Calculated properties

## CdHgS2 (P3m1), (11-20) surface, 10.4 Å film
PET-OMat-S (machine-learned potential) results
surface formation energy: 0.2 J m-2

## CdSiP2 (I-42d)
HSE06+D3 results
enthalpy of formation: -0.3 eV per atom
observed: formation enthalpy -108.8 kJ/mol

## Zn3PtCa2 (P6_3/mmc)
r2SCAN results
real relative permittivity (n² − k²) at 633 nm: -6.0
imaginary part of the relative permittivity at 633 nm: 17

## Rb2CuNi3F12 (R-3m)
r2SCAN+U results
net magnetization: 0.2 μB/atom

## Ag2HgGeTe4 (I-4)
HSE06 + SOC results
σaa/τ at zero doping and T = 300 K: 0.0016 ×10¹⁸ per Ω m s
σaa/τ at zero doping and T = 600 K: 0.099 ×10¹⁸ per Ω m s
σaa/τ at zero doping and T = 900 K: 0.46 ×10¹⁸ per Ω m s
relaxation-time-normalized electrical conductivity of the undoped crystal parallel to the c axis at room temperature: 0.0017 ×10¹⁸ per Ω m s
relaxation-time-normalized electrical conductivity of the undoped crystal parallel to the c axis at 600 K: 0.10 ×10¹⁸ per Ω m s
relaxation-time-normalized electrical conductivity of the undoped crystal parallel to the c axis at 900 K: 0.45 ×10¹⁸ per Ω m s

## CdCu2GeTeSe3 (Cm), conduction electrons
HSE06 + SOC results
S at carrier concentration 1e+18 cm⁻³ and T = 600 K: -316 uV/K
S at carrier concentration 1e+19 cm⁻³ and T = 600 K: -163 uV/K
S at carrier concentration 1e+20 cm⁻³ and T = 600 K: -87 uV/K

## Sc6Pt5 (Immm)
r2SCAN results
unscreened free-carrier plasma energy ħω_p: 3.72 eV
lowest unscreened intraband plasma energy over electric-field directions: 2.65 eV
energy of the lowest plasmon mode: 12.01 eV
−Re(ε)/Im(ε) at a wavelength of 633 nm: 0.72
percentage of solar radiation absorbed by an opaque slab: 40 %
visible transmittance T_vis at a film thickness of 10 nm: 49 %

## La4O4S3 (Amm2)
r2SCAN results
occupation n_3p per S atom: 4.5
occupied S 3p band center relative to the valence band maximum: -1.78 eV

## (112) Te3Se surface (C2/m)
r2SCAN+rVV10 results
remark: perhaps lowered by a distortion
surface formation energy: 0.3 J m-2

## Ga2Pd4La3 (C2/m)
r2SCAN results
bulk modulus K: 86 GPa

## DyHI2 (R3m)
r2SCAN+rVV10 results
in-plane (ab) electron effective mass: 1.2 m_0
c-axis electron effective mass: 0.46 m_0

## TiSi2(111) [Fddd] on WC(10-11)
r2SCAN+rVV10 results
work of separation: 3.72 J m-2
minimum atom–atom distance between film and substrate: 1.92 angstrom
interfacial contact potential: 0.328 eV

## In2CuSc (I4/mmm)
r2SCAN results
unscreened free-carrier plasma energy ħω_p: 4.66 eV
lowest unscreened intraband plasma energy over electric-field directions: 3.34 eV
energy of the lowest plasmon mode: 12.36 eV
−Re(ε)/Im(ε) at a wavelength of 633 nm: 0.10
percentage of solar radiation absorbed by an opaque slab: 37 %
visible transmittance T_vis at a film thickness of 10 nm: 18 %

## GaPtNb14 (Cmmm)
r2SCAN results
bulk modulus K: 183 GPa

## Pb2Cd(BO3)2 (C2/m)
r2SCAN results
calculated band gap: 3.0 eV

## Zn7PdBa2 (P-4m2)
r2SCAN results
optical absorption per unit volume of a small spherical particle in water between 400 and 700 nm: 24 μm²/μm³
optical absorption per unit volume of a small spherical particle in water between 700 and 1350 nm: 4.1 μm²/μm³